Simulation summary

| crystal | symmetry | theory | result |
|---|---|---|---|
| hexagonal TaB2 | - | r2SCAN | superconducting gap 2.5 meV; gap spread 48 %; London penetration depth 31 nm; coherence length 39 nm; Sommerfeld coefficient with phonon enhancement 4.6 mJ/(K² mol of formula units); states of both spins at Fermi level 0.31 per eV per atom |
| Zr6Pt7Al16 | Fm-3m | r2SCAN | superconducting gap 0.20 meV; gap spread 73 %; London penetration depth 89 nm; coherence length 250 nm; Sommerfeld coefficient with phonon enhancement 37 mJ/(K² mol of formula units); states of both spins at Fermi level 0.35 per eV per atom |
| LaYMg2Ag4 | R-3m | r2SCAN | superconducting gap 0.31 meV; gap spread 53 %; London penetration depth 57 nm; coherence length 190 nm; Sommerfeld coefficient with phonon enhancement 26 mJ/(K² mol of formula units); states of both spins at Fermi level 0.78 per eV per atom |
| Y2Ru | I4/mcm | r2SCAN | superconducting gap 0.019 meV; London penetration depth 70 nm; coherence length 3400 nm; Sommerfeld coefficient with phonon enhancement 5.5 mJ/(K² mol of formula units); states of both spins at Fermi level 0.56 per eV per atom; plasma energy 3.3 eV |
| Y5Al3C4 | P4/mbm | r2SCAN | superconducting gap 0.14 meV; gap spread 62 %; London penetration depth 100 nm; coherence length 320 nm; Sommerfeld coefficient with phonon enhancement 15 mJ/(K² mol of formula units); states of both spins at Fermi level 0.36 per eV per atom |
| LiNi2P2 | I4/mmm | r2SCAN | superconducting gap 0.033 meV; London penetration depth 51 nm; coherence length 2100 nm; Sommerfeld coefficient with phonon enhancement 7.8 mJ/(K² mol of formula units); states of both spins at Fermi level 0.48 per eV per atom; plasma energy 4.5 eV |
| TaRu3 | P-6m2 | r2SCAN | superconducting gap 1.4 meV; gap spread 74 %; London penetration depth 47 nm; coherence length 33 nm; Sommerfeld coefficient with phonon enhancement 19 mJ/(K² mol of formula units); states of both spins at Fermi level 0.92 per eV per atom |
| CuTe2 | Pa-3 | r2SCAN | superconducting gap 0.25 meV; gap spread 46 %; London penetration depth 76 nm; coherence length 220 nm; Sommerfeld coefficient with phonon enhancement 6.6 mJ/(K² mol of formula units); states of both spins at Fermi level 0.57 per eV per atom |
| Y2AgAu3Al4 | P-4m2 | PBEsol with spin–orbit coupling | superconducting gap 0.037 meV; London penetration depth 48 nm; coherence length 2400 nm; Sommerfeld coefficient with phonon enhancement 15 mJ/(K² mol of formula units); states of both spins at Fermi level 0.46 per eV per atom; plasma energy 4.9 eV |
| InTe | Fm-3m | r2SCAN | superconducting gap 0.53 meV; gap spread 28 %; London penetration depth 40 nm; coherence length 240 nm; Sommerfeld coefficient with phonon enhancement 3.7 mJ/(K² mol of formula units); states of both spins at Fermi level 0.44 per eV per atom |
| Ti2ZnC | P63/mmc | r2SCAN | superconducting gap 0.065 meV; gap spread 180 %; London penetration depth 56 nm; coherence length 990 nm; Sommerfeld coefficient with phonon enhancement 6.7 mJ/(K² mol of formula units); states of both spins at Fermi level 0.49 per eV per atom |
| Ti7TaN8 | Fm-3m | r2SCAN | superconducting gap 2.7 meV; gap spread 36 %; London penetration depth 35 nm; coherence length 29 nm; Sommerfeld coefficient with phonon enhancement 30 mJ/(K² mol of formula units); states of both spins at Fermi level 0.41 per eV per atom |
| YCoGe2 | Cmcm | r2SCAN | superconducting gap 0.045 meV; London penetration depth 50 nm; coherence length 1900 nm; Sommerfeld coefficient with phonon enhancement 5.6 mJ/(K² mol of formula units); states of both spins at Fermi level 0.42 per eV per atom; plasma energy 4.6 eV |
| Ru4RhAl5 | P4/mmm | r2SCAN | superconducting gap 0.019 meV; London penetration depth 35 nm; coherence length 4700 nm; Sommerfeld coefficient with phonon enhancement 21 mJ/(K² mol of formula units); states of both spins at Fermi level 0.67 per eV per atom; plasma energy 6.6 eV |